β-Al0.5In0.25Ga1.25O3/β-Al1.5In0.25Ga0.25O3 on β-Al1.5In0.25Ga0.25O3(010) by a dielectric-dependent hybrid+SOC (remark: this method failed a lab check: barrier for holes) -> VBO (β-Al0.5In0.25Ga1.25O3 − β-Al1.5In0.25Ga0.25O3) 0.338 eV